Q: What does DFT-r2SCAN give for Hf₄IrMn₃ (Pmmm)?
A: The magnitude of the spin contribution to the manganese magnetic moment in the presence of SOC is 3.19 Bohr magnetons, the magnitude of the spin contribution to the iridium magnetic moment in the presence of SOC is 0.23 Bohr magnetons and the net spin magnetic moment including spin–orbit interaction is 6.89 μB per formula unit.

Task: estimate the DFT-r2SCAN result for ThCr2Si2-type Co₂S₂Tl.
Answer: magnitude of the spin contribution to the cobalt magnetic moment in the presence of SOC 2.15 Bohr magnetons and magnitude of the spin contribution to the sulfur magnetic moment in the presence of SOC 0.19 Bohr magnetons

Task: estimate the r²SCAN+rVV10 result for N₃O₉Yb (P2₁/c).
Answer: magnitude of the spin contribution to the ytterbium magnetic moment in the presence of SOC 0.82 Bohr magnetons

Task: estimate the DFT-r2SCAN result for MnNaS₃Yb (P2₁/m).
Answer: magnitude of the spin contribution to the ytterbium magnetic moment in the presence of SOC 0.42 Bohr magnetons and magnitude of the spin contribution to the manganese magnetic moment in the presence of SOC 3.92 Bohr magnetons

Task: estimate the DFT-r2SCAN result for Co₃Hf₄Ru (I4/mmm).
Answer: magnitude of the spin contribution to the cobalt magnetic moment in the presence of SOC 1.43 Bohr magnetons, magnitude of the spin contribution to the ruthenium magnetic moment in the presence of SOC 0.22 Bohr magnetons and net spin magnetic moment including spin–orbit interaction 2.99 μB per formula unit

Q: What does r²SCAN+rVV10 give for I₇Li₃Pa (Cm)?
A: The magnitude of the spin contribution to the protactinium magnetic moment in the presence of SOC is 0.95 Bohr magnetons.

Task: estimate the r²SCAN+U result for plutonium trifluoride (P6₃/mmc).
Answer: magnitude of the spin contribution to the plutonium magnetic moment in the presence of SOC 4.32 Bohr magnetons and net spin magnetic moment including spin–orbit interaction 4.85 μB per formula unit

Q: What does r²SCAN+rVV10 give for Ca₂Cs₂NpS₆ (C2/m)?
A: The magnitude of the spin contribution to the neptunium magnetic moment in the presence of SOC is 1.48 Bohr magnetons.

Task: estimate the DFT-r2SCAN result for FeSn₃Y₃ (C2/m).
Answer: magnitude of the spin contribution to the iron magnetic moment in the presence of SOC 2.76 Bohr magnetons

Task: estimate the DFT-r2SCAN result for In₄Mn₅Pd₁₀Sb (R3̄m).
Answer: magnitude of the spin contribution to the manganese magnetic moment in the presence of SOC 4.22 Bohr magnetons and net spin magnetic moment including spin–orbit interaction 22.15 μB per formula unit

Q: What does r²SCAN+U give for F₁₁Pu₂Y (Ibam)?
A: The magnitude of the spin contribution to the plutonium magnetic moment in the presence of SOC is 3.35 Bohr magnetons.

Task: estimate the DFT-r2SCAN result for CrHfSi (P4/nmm).
Answer: magnitude of the spin contribution to the chromium magnetic moment in the presence of SOC 2.76 Bohr magnetons

Q: What does DFT-r2SCAN give for Al₂FeIr₂ZnZr₃ (Amm2)?
A: The magnitude of the spin contribution to the zirconium magnetic moment in the presence of SOC is 0.11 Bohr magnetons and the magnitude of the spin contribution to the iron magnetic moment in the presence of SOC is 2.31 Bohr magnetons.

Q: What does r²SCAN+U give for Fe₂O₉Sr₃W (C2/m)?
A: The magnitude of the spin contribution to the iron magnetic moment in the presence of SOC is 3.89 Bohr magnetons.

Q: What does DFT-r2SCAN give for Co₂InTa₂ (P4/mbm)?
A: The magnitude of the spin contribution to the cobalt magnetic moment in the presence of SOC is 1.01 Bohr magnetons.

Q: What does DFT-r2SCAN give for CoIrV (P6₃/mmc)?
A: The magnitude of the spin contribution to the vanadium magnetic moment in the presence of SOC is 0.63 Bohr magnetons and the magnitude of the spin contribution to the cobalt magnetic moment in the presence of SOC is 1.28 Bohr magnetons.

Task: estimate the r²SCAN+U result for AlF₆FrMn (Imma).
Answer: magnitude of the spin contribution to the manganese magnetic moment in the presence of SOC 4.23 Bohr magnetons

Q: What does DFT-r2SCAN give for Fe₂SnTa (Fm3̄m)?
A: The magnitude of the spin contribution to the iron magnetic moment in the presence of SOC is 1.92 Bohr magnetons.

Task: estimate the r²SCAN+U result for GdBiCr2O8 (Imm2).
Answer: magnitude of the spin contribution to the gadolinium magnetic moment in the presence of SOC 6.85 Bohr magnetons, magnitude of the spin contribution to the chromium magnetic moment in the presence of SOC 0.79 Bohr magnetons and net spin magnetic moment including spin–orbit interaction 4.99 μB per formula unit

Q: What does DFT-r2SCAN give for IrMnRhV (Pmmm)?
A: The magnitude of the spin contribution to the vanadium magnetic moment in the presence of SOC is 1.18 Bohr magnetons, the magnitude of the spin contribution to the manganese magnetic moment in the presence of SOC is 3.33 Bohr magnetons and the net spin magnetic moment including spin–orbit interaction is 2.13 μB per formula unit.

Task: estimate the r²SCAN+U result for Li₂NiO₄Sn (I4̄m2).
Answer: magnitude of the spin contribution to the nickel magnetic moment in the presence of SOC 1.67 Bohr magnetons

Q: What does DFT-r2SCAN give for Mn₂Rh₃Sn (Cmmm)?
A: The magnitude of the spin contribution to the manganese magnetic moment in the presence of SOC is 4.01 Bohr magnetons, the magnitude of the spin contribution to the rhodium magnetic moment in the presence of SOC is 0.47 Bohr magnetons and the net spin magnetic moment including spin–orbit interaction is 9.41 μB per formula unit.

Q: What does r²SCAN+U give for Cl₈Na₂PuTl (P2/m)?
A: The magnitude of the spin contribution to the plutonium magnetic moment in the presence of SOC is 4.52 Bohr magnetons.

Task: estimate the DFT-r2SCAN result for CrS₂Sn (R3̄m).
Answer: magnitude of the spin contribution to the chromium magnetic moment in the presence of SOC 2.66 Bohr magnetons

Task: estimate the DFT-r2SCAN result for MnPd₁₅Sb₄ (P4/mmm).
Answer: magnitude of the spin contribution to the manganese magnetic moment in the presence of SOC 4.28 Bohr magnetons and net spin magnetic moment including spin–orbit interaction 4.89 μB per formula unit

Task: estimate the r²SCAN+rVV10 result for Br₄Cs₂F₂Pu (C2/m).
Answer: magnitude of the spin contribution to the plutonium magnetic moment in the presence of SOC 3.32 Bohr magnetons and net spin magnetic moment including spin–orbit interaction 3.87 μB per formula unit

Task: estimate the r²SCAN+rVV10 result for LiCeBi2 (P4/nmm).
Answer: magnitude of the spin contribution to the cerium magnetic moment in the presence of SOC 1.01 Bohr magnetons

Q: What does r²SCAN+rVV10 give for Cs4PuS4 (I-42m)?
A: The magnitude of the spin contribution to the plutonium magnetic moment in the presence of SOC is 3.76 Bohr magnetons.

Q: What does DFT-r2SCAN give for AgO₅PbPu (C2/c)?
A: The magnitude of the spin contribution to the plutonium magnetic moment in the presence of SOC is 0.97 Bohr magnetons.

Q: What does DFT-r2SCAN give for Hf2Co6B (Fm-3m)?
A: The magnitude of the spin contribution to the hafnium magnetic moment in the presence of SOC is 0.19 Bohr magnetons, the magnitude of the spin contribution to the cobalt magnetic moment in the presence of SOC is 0.70 Bohr magnetons and the net spin magnetic moment including spin–orbit interaction is 2.93 μB per formula unit.

Q: What does DFT-r2SCAN give for Heusler Co₂SnZr?
A: The magnitude of the spin contribution to the cobalt magnetic moment in the presence of SOC is 1.25 Bohr magnetons, the magnitude of the spin contribution to the zirconium magnetic moment in the presence of SOC is 0.18 Bohr magnetons and the net spin magnetic moment including spin–orbit interaction is 2.00 μB per formula unit.

Task: estimate the DFT-r2SCAN result for V2CrIr9 (P4/mmm).
Answer: magnitude of the spin contribution to the vanadium magnetic moment in the presence of SOC 0.24 Bohr magnetons, magnitude of the spin contribution to the chromium magnetic moment in the presence of SOC 2.43 Bohr magnetons and net spin magnetic moment including spin–orbit interaction 1.78 μB per formula unit